DFT (PBEsol) run on Cu3Au-type PdCu3 finished: volume of the conventional unit cell = 48.76 Å³, number of atoms in the cell = 4
r2SCAN+rVV10 run on rhombohedral GaAlS3 (R3m) finished: conventional cell volume (hexagonal axes) = 293.9 Å³, number of formula units Z = 3, volume per atom = 19.59 Å³
r2SCAN meta-GGA run on orthorhombic Ba2SiO4 (Fddd) finished: conventional cell volume = 978.7 Å³, number of formula units Z = 8
rigid-ion Morse (force field) run on monoclinic MgZnO2 (Cm) finished: cell volume = 379.1 Å³, number of formula units Z = 8
rev-vdW-DF2 run on tetragonal KIO4 (I41/a) finished: cell volume (Z = 4) = 412.1 Å³
r2SCAN+rVV10 run on monoclinic NaCrTi2O6 (C2/m) finished: cell volume V (20 atoms) = 248.2 Å³
DFT (PBEsol) run on orthorhombic Au2B (Pnnm) finished: unit cell volume = 90.60 Å³, number of atoms in the cell = 6, volume per atom = 15.10 Å³
DFT (PBEsol) run on trigonal PtPbSbO6 (P312) finished: volume of the conventional unit cell = 121.5 Å³, number of formula units Z = 1